Calculated properties

Crystal	Space group	Functional	Remark	Net magnetic moment [μB/formula unit]
dolomite-type BaSnB2O6	-	r2SCAN	-	0.00
SrYOsO6	P-31c	r2SCAN	-	1.00
V2Ni2Pt	Immm	r2SCAN	-	0.00
intermetallic RuIrNi	#156	PBE	doubtful	0.24